DFT results

r2SCAN predicts that Ca₂CeH₈ (space group No. 71) has a ⟨q_Bader⟩(Ca) of 1.49 e, a ⟨q_Bader⟩(Ce) of 1.85 e and a ⟨q_Bader⟩(H) of -0.60 e.